Computed values

Zr5Sc3Fe2Co6 (space group C2, no. 5) by MACE-MPA-0 (machine-learned potential) -> cell volume V (32 atoms) 506.4 Å³, volume per atom 15.83 Å³
BaCaMgTe3 (space group Cmcm, no. 63) by r²SCAN -> unit cell volume (24 atoms) 839.3 Å³
Ca4Cu7P5 (space group R3m, no. 160) by r²SCAN -> unit-cell volume (hexagonal axes, Z = 3) 805.9 Å³, volume per atom 16.79 Å³
AsTaO4 (space group Pnna, no. 52) by r²SCAN -> conventional cell volume (24 atoms) 319.6 Å³
tetragonal sodium tetrahydridoborate (space group P42/nmc, no. 137) by PET-OMat-S (machine-learned potential) -> cell volume (12 atoms) 111.3 Å³
Na2ZnSe2 (space group Ibam, no. 72) by HSE06 -> unit cell volume 479.8 Å³, number of formula units Z 4, volume per atom 23.99 Å³
RuNbO4 (space group I-4m2, no. 119) by MACE-MPA-0 (machine-learned potential) -> volume of the unit cell (12 atoms) 150.8 Å³, volume per atom 12.56 Å³
Y2Ni2Ga3 (space group C2/m) by PBEsol -> unit-cell volume (14 atoms) 239.5 Å³